Computed values

AgInSeTe (space group R3m)
functional: PBEsol
unit-cell volume (hexagonal axes, Z = 3): 359.5 Å³

cubic Sn$_{3}$GeTe$_{4}$ (space group Pm$\bar{3}$m)
functional: PBEsol
unit cell volume: 238.5 Å³
number of formula units Z: 1

K2NaCdF6 (space group P21/c)
functional: r2SCAN
unit cell volume (Z = 2): 313.6 Å³

hexagonal Ga$_{2}$Ti$_{3}$N$_{2}$ (space group P6$_{3}$/mmc)
functional: r2SCAN
volume of the conventional unit cell (14 atoms): 179.8 Å³
volume per atom: 12.84 Å³

monoclinic LuYH$_{4}$S$_{4}$Cl$_{2}$ (space group Pm)
functional: r2SCAN+rVV10
volume of the unit cell (12 atoms): 214.5 Å³
volume per atom: 17.88 Å³

C6H18Cl4P2Si (space group P21/c)
functional: PET-OMAD-S+D3(BJ) (machine-learned potential)
conventional cell volume: 636.7 Å³
number of formula units Z: 2

Au2Ga2Sb (space group P63/mmc)
functional: r2SCAN
unit cell volume: 209.7 Å³
number of atoms in the cell: 10

orthorhombic TiSc$_{2}$O$_{5}$ (space group Pnma)
functional: HSE06
volume of the unit cell (Z = 4): 354.9 Å³